Computed values

With r²SCAN, we obtain for Rb$_{2}$LiCuI$_{4}$ [I-42m] a net moment of 0.00 μB per formula unit.

With r2SCAN+D4, we obtain for CH$_{3}$O$_{2}$N$_{3}$S [P-1] a net moment of 0.00 μB per formula unit.

With r²SCAN, we obtain for LaAlSn [I4$_{1}$md] a net moment of 0.00 μB per formula unit.

With PBEsol+SOC, we obtain for OsPd$_{8}$ [I4/mmm] a net moment of 0.27 μB per formula unit.

With GGA-PBEsol, we obtain for Mn$_{2}$CuSi [P4/mmm] (remark: another spin order may be lower) a net moment of 4.79 μB per formula unit.

Calculations on MgPuCl$_{6}$ [C2/m] with r2SCAN+rVV10 yield a net moment of 4.0 μB per formula unit.

Calculations on Pt$_{4}$CuSb$_{3}$ [P6$_{3}$/mmc] with r2SCAN+rVV10 yield a net moment of 0.00 μB per formula unit.

Calculations on Pd$_{15}$Cu$_{4}$Ag [P4/mmm] with r²SCAN yield a net moment of 0.00 μB per formula unit.

With HSE06+D3, we obtain for hexagonal Laves phase ScOs$_{2}$ a net moment of 0.4 μB per formula unit.

With r²SCAN, we obtain for Ca$_{2}$PO$_{3}$N [Pnma] a net moment of 0.00 μB per formula unit.

Calculations on ZnInHfN$_{3}$ [Cc] with r²SCAN yield a net moment of 0.00 μB per formula unit.

Calculations on BaMnAs$_{2}$O$_{8}$ [C2/m] with MGGAC (remark: not the ground state) yield a net moment of 3.00 μB per formula unit.